DFT results

According to r2SCAN+U, NiO8Se2Sr in R-3, no. 148 has a principal component of the electric field gradient at the strontium site of 1.92 ×10²¹ V/m², an electric field gradient asymmetry η at the strontium nucleus of 0.00, a Sr quadrupolar coupling constant C_Q (absolute value) of 14.1 MHz, a highest Sr NQR frequency of 2.35 MHz, a principal component of the electric field gradient at the nickel site of -0.69 ×10²¹ V/m² and an electric field gradient asymmetry η at the nickel nucleus of 0.00.

According to SOGGA11, ordered Zr1.5Ti0.5CGe in P3m1, no. 156 has a volume of 16.1 Å³ per atom.

At the DFT-HSE06 level, ordered Hf0.5Ti0.5GeO4 in Imm2, no. 44 (+0.75% biaxial strain in the (001) plane) shows a distance from Ge to its farthest first-shell neighbor of 2.025 Å and a (001) out-of-plane strain of -0.478 %.

According to r2SCAN+D3(BJ), SSeTa in Cm, no. 8 has a density of states within about 0.4 eV of the Fermi energy of 0.472 states/eV per atom.